First-principles data

At the r²SCAN with HSE06 band edges level, Zn on the Sn site in Zn₂SnO₄ [Cmmm, No. 65] (growth conditions giving the lowest defect formation energy) shows a formation energy (E_F = E_g/2) of 2.51 eV. According to TASK, rhombohedral BN has a computed difference between the minimum direct gap and the fundamental gap with the TASK functional of 0.49 eV. According to r²SCAN+U, Ta₃Mo(PO₄)₆ [R3, No. 146] has an electron occupation of the 5d subshell per tantalum atom of 2.3, a centroid of the occupied Ta 5d PDOS (E_VBM = 0) of -6.47 eV, an electron occupation of the 4d subshell per molybdenum atom of 4.0, a centroid of the occupied Mo 4d PDOS (E_VBM = 0) of -2.42 eV, an electron occupation of the 3p subshell per phosphorus atom of 1.0 and a centroid of the occupied P 3p PDOS (E_VBM = 0) of -6.95 eV. According to r²SCAN+rVV10 and r²SCAN, ReBr3 [R-3m] has a Fröhlich coupling constant α for electrons of 1.84, an e⁻ polaron binding energy of 46 meV and a mean energy of the longitudinal polar phonons of 25 meV. At the vdW-DF3-opt2 level, α-As₂Te₃ shows an orientation-averaged shear modulus G of 22.0 GPa, a tensile modulus (isotropic) of 53.5 GPa, an isotropic Poisson ratio ν of 0.218, an elastic constant C11 of 50.3 GPa, an elastic constant C12 of 10.2 GPa and an elastic constant C13 of 12.7 GPa. At the r²SCAN+rVV10 level, CmPS₃ [R3̄c, No. 167] shows a formation energy per atom of -1.0 eV atom⁻¹. According to r2SCAN, V₆MoFe [P4/mmm, No. 123] has a ρ of 7.18 g/cm³. At the r²SCAN+rVV10 level, monolayer WSe2 on TiSe2 shows an unrelaxed work of adhesion of 0.285 J m-2, a vertical separation d_z at the interface of 3.457 Å, a contact work function of 5.517 eV and a vacuum level change (sheet-covered minus bare surface) of -0.245 eV. According to r²SCAN with HSE06's shift, amorphous Si₀.₉₅Zr₀.₀₅OxNy (N/(N+O) = 0.71) (remark: a learned potential made the glass) has a computed Tauc band gap of 3.97 eV and a refractive index at 633 nm of 1.940. According to r2SCAN, Sc₂Pt₄AlSi [Amm2, No. 38] has an average volume per atom of 16 Å³ per atom. According to r2SCAN, Ni₃ZnB [Pmma, No. 51] has a CIELAB lightness L* of 79, a color coordinate a* of 1, a color parameter b* of 4 and a C* of 4. At the r2SCAN level, Li₁₃P₄N₁₀Br₃ [Fm3̄m, No. 225] (remark: has imaginary modes) shows a clamped-ion dielectric permittivity ε(∞) of 3.58, a refractive index (RI) of 1.89, a double refraction of 0.000, a normal-incidence reflectivity from ε_∞ of 0.095, an electronic dipole polarizability of 37.8 Å³ per formula unit and a wavenumber of the highest-lying longitudinal polar phonon of 1133 cm-1. According to r²SCAN+U, Mn₃Sb(PO₄)₄ [Cm, No. 8] has a magnetic moment of 0.0 μ_B/atom. According to r2SCAN, VPd2 [Immm] (at 300 K) has a cubic-to-harmonic force ratio in percent at classical thermal displacements of 16, a percent of heat-carrying phonon scattering due to four-phonon processes of 8 and a percentage of lattice thermal conductivity from wave-like tunnelling of 1. At the phonons at Γ and the response to a field (r²SCAN) level, MgCd₂O₃ [Cmc2₁, No. 36] shows a static dielectric constant ε_s (AMSET input) of 8.7 and an effective polar phonon frequency in energy units of 58 meV. At the r2SCAN level, Mg4Ag2In5 [P2/m] shows an elastic constant C44 of 26.3 GPa, an elastic constant C55 of 19.2 GPa, an elastic constant C66 of 21.2 GPa, an elastic constant C15 of -4.9 GPa, an elastic constant C25 of -2.4 GPa and an elastic constant C35 of 0.2 GPa.